First-principles data

[DFT (r2SCAN)] monoclinic Na2Cr2AsSe6 [C2/m, no. 12]: Cr–Se nearest-neighbor distance = 2.53 Å, As–Se nearest-neighbor distance = 2.61 Å, Na–Se nearest-neighbor distance = 2.99 Å
[HISS] cubic LiCu3TiSe4 [P-43m, no. 215]: average volume per atom = 21 Å³/atom
[HSE06 with spin–orbit coupling] monoclinic Y2SnTe4 [C2/m, no. 12]: σ/τ (undoped, 600 K) = 0.0033 ×10¹⁸ per Ω m s, σ/τ (undoped, 900 K) = 0.076 ×10¹⁸ per Ω m s
[DFT (r2SCAN)] MgHfZr4 [P21/m]: Hf 5d orbital occupancy per atom = 3.1, centroid of the occupied Hf 5d PDOS (E_F = 0) = -1.42 eV, Zr 4d orbital occupancy per atom = 3.2, centroid of the occupied Zr 4d PDOS (E_F = 0) = -1.36 eV